Computed values

Formula; Symmetry; Method; Result
thallium tin gallium fluoride (TlSnGaF6); P3, #143; r2SCAN+rVV10; volume of the unit cell (9 atoms) 137.0 Å³
FeNbO4; Cmmm; DFT-PBEsol; "conventional cell volume 131.1 Å³; number of formula units Z 2; volume per atom 10.92 Å³"
Mn6Si2B; P-62m; DFT-r2SCAN; "volume of the unit cell (9 atoms) 107.7 Å³; volume per atom 11.97 Å³"
manganese ruthenium arsenide (MnRuAs4); P2/m, #10; PET-OMat-S (machine-learned potential); "unit cell volume 99.13 Å³; number of formula units Z 1"
titanium tantalum silicide (TiTaSi2); P4/mmm, #123; DFT (LDA); "unit cell volume (Z = 1) 57.85 Å³; volume per atom 14.46 Å³"
BaBiAgSSe2; Cmcm, #63; DFT-r2SCAN; volume of the conventional unit cell (Z = 4) 646.7 Å³
intermetallic Ca2Zn3Al; R-3m, #166; DFT-PBE; "volume of the unit cell (hexagonal axes) 1105 Å³; number of atoms in the cell 54"
BaFe(BO3)2; P-1, #2; r2SCAN+U; "unit cell volume 121.5 Å³; number of atoms in the cell 10"
HgCd2S2Se; R3m, #160; DFT-HSE06; unit cell volume (hexagonal axes, Z = 3) 483.5 Å³
KNa2AuO2; Pnnm; SevenNet-l3i5 (machine-learned potential); cell volume V (12 atoms) 226.5 Å³
K4ZnSb2; R-3m; DFT-r2SCAN; unit-cell volume (hexagonal axes, 21 atoms) 899.0 Å³
HfZr4O10; R-3m; DFT-PBE; cell volume V (hexagonal axes, 45 atoms) 500.1 Å³
Sc3Os3Ge2B; Pnma, #62; DFT-r2SCAN; "unit cell volume 563.0 Å³; number of formula units Z 4"
praseodymium nickel germanide (PrNi2Ge2); I4/mmm, #139; DFT-PBE; "unit cell volume 172.5 Å³; number of atoms in the cell 10"
TaN; P63mc; DFT-PBEsol; volume of the conventional unit cell (4 atoms) 51.09 Å³
tetragonal Ba2YCu3O6; -; r2SCAN+rVV10; "unit-cell volume 173.5 Å³; number of formula units Z 1; volume per atom 14.46 Å³"
intermetallic W2CrFe; Fm-3m, #225; MACE-MPA-0 (machine-learned potential); "cell volume 216.7 Å³; number of atoms in the cell 16; volume per atom 13.54 Å³"
sodium cobalt silicide (Na3Co4Si4); I-43m, #217; DFT-PBE; "unit cell volume 349.6 Å³; number of atoms in the cell 22"
CdNiSi2O6; C2/c, #15; r2SCAN+U; volume of the conventional unit cell (Z = 4) 440.0 Å³
KNa2CoV2O8; P-3, #147; r2SCAN+rVV10; cell volume (14 atoms) 169.4 Å³
cadmium copper cobalt oxide (CdCuCo4O8); F-43m, #216; DFT-PBE; "volume of the unit cell 571.3 Å³; number of formula units Z 4"
intermetallic Mg2InAl; I4/mmm, #139; DFT-r2SCAN; "unit cell volume 165.8 Å³; number of formula units Z 2"
lithium bismuth plutonium oxide (Li2BiPuO6); R-3, #148; DFT-r2SCAN; "unit cell volume (hexagonal axes) 387.3 Å³; number of atoms in the cell 30"
lead cadmium tin telluride (PbCdSnTe4); R3m, #160; DFT-PBEsol; "volume of the unit cell (hexagonal axes, 21 atoms) 635.6 Å³; volume per atom 30.27 Å³"
Ba5Sb2OSe; P4/mmm, #123; AM05; volume of the conventional unit cell (Z = 1) 329.4 Å³
TaSn3S5TeSe2; Pm; optB88-vdW; "unit cell volume 310.5 Å³; number of atoms in the cell 12"
elpasolite Cs2NaYBr6; -; r2SCAN+rVV10; "conventional cell volume (40 atoms) 1408 Å³; volume per atom 35.21 Å³"
copper germanide (Cu3Ge); I4/mmm, #139; DFT-r2SCAN; "volume of the conventional unit cell 98.72 Å³; number of formula units Z 2"
barium calcium titanium fluoride (Ba2CaTi3F18); Immm, #71; DFT-PBEsol; "cell volume 971.4 Å³; number of formula units Z 2"
TiPdZn6; C2/m; DFT-r2SCAN; "unit cell volume 230.6 Å³; number of formula units Z 2; volume per atom 14.41 Å³"
lutetium gallium aluminum oxide (LuGa2AlO6); R3, #146; SevenNet-l3i5+D3(BJ) (machine-learned potential); "unit-cell volume (hexagonal axes) 307.6 Å³; number of atoms in the cell 30"
Sc2PaIO8; Cmmm; DFT-r2SCAN; "unit cell volume 318.5 Å³; number of atoms in the cell 24; volume per atom 13.27 Å³"